DFT (PBE) run on L12 MnPd3 in Pm-3m finished: unit cell volume (4 atoms) = 60.30 Å³
DFT (PBEsol) run on tetragonal As₂AuBaNb in #119 finished: unit cell volume = 231.7 Å³, number of atoms in the cell = 10
DFT (r2SCAN) run on CsCl-type InLa finished: unit cell volume (Z = 1) = 62.08 Å³
DFT (r2SCAN) run on tetragonal AgFeS₂ in #82 finished: unit cell volume = 332.3 Å³, number of formula units Z = 4
optB88-vdW run on cubic CdS in #216 finished: unit cell volume (8 atoms) = 205.8 Å³
DFT (r2SCAN) run on orthorhombic Hg₃K₂S₈Sn₂ in #41 finished: unit cell volume (60 atoms) = 1696 Å³, volume per atom = 28.27 Å³
DFT (r2SCAN) run on trigonal Si₁₆C₁₆HCl in #156 finished: unit cell volume (34 atoms) = 362.8 Å³
DFT (PBEsol) run on Li3Ir2 in R-3m finished: unit cell volume (hexagonal axes, 15 atoms) = 208.7 Å³, volume per atom = 13.91 Å³
DFT (r2SCAN) run on V5Pd in P4/mmm finished: unit cell volume = 81.32 Å³, number of formula units Z = 1
DFT (PBE) run on Pb2Si3C5 in P3m1 finished: unit cell volume (Z = 1) = 135.7 Å³
DFT (PBEsol) run on orthorhombic Cd₂MgSe₄Zn in #25 finished: unit cell volume (8 atoms) = 208.7 Å³
BEEF-vdW run on trigonal GaGeSbSe in #156 finished: unit cell volume = 119.4 Å³, number of formula units Z = 1